Computed values

Task: estimate the DFT-r2SCAN result for orthorhombic Ni$_{2}$PdSb in Pmmn.
Answer: Sb 5p orbital occupancy per atom 3.5 and centre of gravity of the occupied Sb 5p states with respect to the Fermi energy -4.99 eV

Task: estimate the DFT-r2SCAN result for monoclinic Ba$_{2}$Zn(P$_{3}$O$_{9}$)$_{2}$(O$_{2}$)$_{5}$ in C2/c.
Answer: Ba 5p orbital occupancy per atom 6.0, occupied Ba 5p band centre relative to the VBM -9.86 eV, Zn 3d orbital occupancy per atom 9.9, occupied Zn 3d band centre relative to the VBM -6.15 eV, P 3p orbital occupancy per atom 1.2 and occupied P 3p band centre relative to the VBM -5.65 eV

Task: estimate the DFT-r2SCAN result for rhombohedral Ba$_{7}$Ga(BO$_{3}$)$_{6}$ in R$\bar{3}$.
Answer: B 2p orbital occupancy per atom 1.1, centre of gravity of the occupied B 2p states with respect to the Fermi energy -3.86 eV, O 2p orbital occupancy per atom 5.1 and centre of gravity of the occupied O 2p states with respect to the Fermi energy -2.33 eV

Q: What does DFT-r2SCAN give for orthorhombic CaYZn$_{4}$ in Immm?
A: The Y 4d orbital occupancy per atom is 2.8, the centre of gravity of the occupied Y 4d states with respect to the Fermi energy is -1.77 eV, the Zn 3d orbital occupancy per atom is 10 and the centre of gravity of the occupied Zn 3d states with respect to the Fermi energy is -7.24 eV.